First-principles data

With r2SCAN meta-GGA, we obtain for Mo3ReSi8 (space group #123) a magnetic moment per formula unit of 0.00 μB.
Calculations on Fe2CuNi5 (space group Pmmm) with RPBE (remark: another spin order may be lower) yield a magnetic moment per formula unit of 9.05 μB.
Calculations on TiTaW2C4 (space group #166) with r2SCAN meta-GGA yield a magnetic moment per formula unit of 0.00 μB.
Calculations on LiFeTiO4 (space group #5) with PBE+U yield a magnetic moment per formula unit of 0.00 μB.